DFT results

According to r2SCAN, In2B2Al3As7 (R3m) (-1% biaxial strain in the (0001) plane) has an elastic strain energy of 2.172 meV/atom and a mean in-plane stress (negative in compression) of -1.575 GPa.

At the PBEsol level, Ga2AsSb (P-4m2, no. 115) (ε_biax = +1.5% in the (001) plane) shows an elastic strain energy of 3.093 meV/atom and a mean in-plane stress (negative in compression) of 1.288 GPa.